DFT results

We ran DFT (LDA) on a selenium dopant on a chlorine site (site 2 of 2) in Ti2HgCl4 [P-1, #2] (1 out of 16) (remark: doubtful: it includes the strain energy of another functional's geometry) and found that its substitution energy is 1.5 eV. We ran DFT-PBEsol on As substituting for P in MgGeP2 [I-42d] (1 in 16) and found that its substitution energy is 0.2 eV. When a sulfur dopant on a boron site (site 2 of 2) in TaNb2AlB8 [P6/mmm, #191] (1 out of 32) is calculated with PET-OMAD-S (machine-learned potential), the substitution energy is 3.6 eV. We ran rev-vdW-DF2 on an iridium dopant on a tungsten site in WAs2 [C2/m, #12] (1 out of 12) and found that its substitution energy is 0.3 eV. When an osmium dopant on an iron site in FeAl3 [P42/mnm, #136] (1 out of 8) is calculated with mBEEF, the substitution energy is -0.5 eV. We ran DFT-PBEsol on Ag substituting for W in hexagonal WO3 [P6/mmm] (1 in 6) and found that its substitution energy is 12.7 eV. When an aluminum dopant on a silicon site (site 2 of 8) in SnGe2Si4 [C2, #5] (1 out of 16) is calculated with DFT-HSE06, the substitution energy is 0.4 eV. When a copper dopant on an iron site in L12-ordered Fe3Pt (1 out of 24) is calculated with DFT-HSE06 (remark: doubtful: the cell isn't fully relaxed), the substitution energy is -0.9 eV. When a tellurium dopant on a phosphorus site in NiAs-type AlP (1 out of 18) is calculated with LAK (remark: doubtful: it includes the strain energy of another functional's geometry), the substitution energy is 0.9 eV. When a calcium dopant on a tin site in L12 Pt3Sn (1 out of 8) is calculated with DFT-PBEsol, the substitution energy is -0.8 eV. When Si substituting for Te in Cu2CdGeTe4 [I-42m] (1 in 16) is calculated with DFT-PBEsol (remark: doubtful), the substitution energy is 1.5 eV. When a niobium dopant on a silver site in AgAlS2 [P3m1, #156] (1 out of 9) is calculated with r2SCAN+rVV10 (remark: doubtful: it includes the strain energy of another functional's geometry), the substitution energy is 1.7 eV. We ran MS0 on a tungsten dopant on a hafnium site (site 3 of 3) in Hf3Ti3C2N4 [P3m1, #156] (1 out of 12) (remark: doubtful: it includes the strain energy of another functional's geometry) and found that its substitution energy is 3.0 eV. When a tin dopant on a tantalum site in TiTa2Mo [Immm, #71] (1 out of 18) is calculated with PET-OMat-S (machine-learned potential), the substitution energy is -0.1 eV. When Sb substituting for Se (site 2 of 2) in NbSe2 [Cm] (1 in 24) is calculated with r2SCAN+D3(BJ), the substitution energy is 1.9 eV. When a niobium dopant on a tungsten site in hexagonal WC [P-6m2, #187] (1 out of 18) is calculated with DFT-PBEsol, the substitution energy is 0.1 eV. We ran DFT-PBEsol on a cadmium dopant on a silicon site in ε-CoSi (1 out of 16) (remark: doubtful) and found that its substitution energy is 3.2 eV. We ran r2SCAN+rVV10 on a nitrogen dopant on an oxygen site in a sheet of H2P2ZrO6 (1 out of 18) and found that its substitution energy is 5.2 eV. When an indium dopant on an aluminum site (next to 2 P and 2 Sb) in Ga6Al2P7Sb [P1, #1] (1 out of 4) is calculated with PET-OMat-S (machine-learned potential), the substitution energy is 0.8 eV. We ran DFT-PBEsol on Pd substituting for Ru in RuNi7 [Fm-3m] (1 in 4) and found that its substitution energy is -0.6 eV. When a mercury dopant on an aluminum site (site 1 of 3) in WAl5 [P6322, #182] (1 out of 30) is calculated with MS2 (remark: doubtful: it includes the strain energy of another functional's geometry), the substitution energy is 1.6 eV. When a magnesium dopant on a zinc site (site 1 of 2) in Cd2Hg3Zn3S8 [P-4, #81] (1 out of 6) is calculated with SevenNet-l3i5 (machine-learned potential), the substitution energy is -1.2 eV. When a manganese dopant on a molybdenum site in cubic perovskite BaMoO3 (1 out of 8) is calculated with AM05 (remark: doubtful: it includes the strain energy of another functional's geometry), the substitution energy is 1.1 eV. When P substituting for Se (site 2 of 6) in HfPt3Se6Te2 [P3m1] (1 in 18) is calculated with BEEF-vdW (remark: doubtful: it includes the strain energy of another functional's geometry), the substitution energy is 0.7 eV. We ran vdW-DF-C09 on Mn substituting for Co (next to 2 Co, 4 Cr and 6 Hf) in HfCrCo [Amm2] (1 in 12) (remark: doubtful: it includes the strain energy of another functional's geometry) and found that its substitution energy is 0.2 eV. When an arsenic dopant on a selenium site (next to 1 Cu and 2 Sb) in BaCu2Sb2Se6 [P-1, #2] (1 out of 18) is calculated with DFT-PBEsol, the substitution energy is 1.2 eV. We ran MACE-MPA-0 (machine-learned potential) on In substituting for Hg in Mg2HgS3 [Fdd2] (1 in 4) and found that its substitution energy is -0.6 eV. We ran DFT-PBEsol on Er substituting for Y in YSnF7 [P21] (1 in 4) and found that its substitution energy is 0.9 eV.